According to DFT (r2SCAN), Nd6Zn5 (space group No. 139) has a cell volume of 566.5 Å³, a number of atoms in the cell of 22 and a volume per atom of 25.75 Å³. At the DFT (PBEsol) level, Mn2FeSn (space group No. 216) (remark: doubtful) shows a cell volume V of 207.9 Å³ and a number of atoms in the cell of 16.